{"formula": "NaLaSn₂O₆", "sg": "No. 146", "xc": "GGA-PBEsol", "unit cell volume (hexagonal axes) [Å³]": 384.9, "number of atoms in the cell": 30}
{"formula": "RbAuTe", "sg": "No. 194", "xc": "r²SCAN", "unit cell volume (6 atoms) [Å³]": 203.5, "volume per atom [Å³]": 33.91}